DFT results

Y2Sc3Sn4 (#14) was studied in DFT (r2SCAN), where its partial DOS of Y 4d states at E_F per eV and Y atom equals 0.48, its partial DOS of Sc 3d states at E_F per eV and Sc atom equals 0.72, its partial DOS of Sn 5s states at E_F per eV and Sn atom equals 0.016 and its partial DOS of Sn 5p states at E_F per eV and Sn atom equals 0.24.
Within DFT (r2SCAN), Pa2H2SeS (#164) is found to have a partial DOS of Pa 6d states at E_F per eV and Pa atom of 0.34, a partial DOS of Pa 5f states at E_F per eV and Pa atom of 1.47, a partial DOS of H 1s states at E_F per eV and H atom of 0.005, a partial DOS of Se 4p states at E_F per eV and Se atom of 0.052 and a partial DOS of S 3p states at E_F per eV and S atom of 0.026.
LaIr2Sn4 (#62) was studied in DFT (r2SCAN), where its partial DOS of La 5d states at E_F per eV and La atom equals 0.30, its partial DOS of La 4f states at E_F per eV and La atom equals 0.073, its partial DOS of Ir 5d states at E_F per eV and Ir atom equals 0.23, its partial DOS of Sn 5s states at E_F per eV and Sn atom equals 0.031 and its partial DOS of Sn 5p states at E_F per eV and Sn atom equals 0.17.
Within r2SCAN+rVV10, Sc3HfSb4 (#65) is found to have a partial DOS of Sc 3d states at E_F per eV and Sc atom of 0.39, a partial DOS of Hf 5d states at E_F per eV and Hf atom of 0.62, a partial DOS of Sb 5s states at E_F per eV and Sb atom of 0.003 and a partial DOS of Sb 5p states at E_F per eV and Sb atom of 0.084.